Simulation summary

compound  space group  method  energy difference ΔE with respect to the I-42m ordered configuration [meV atom⁻¹]
Cu2CdTiSe4  Amm2  PET-MAD-S 1.6 (machine-learned potential)  61.00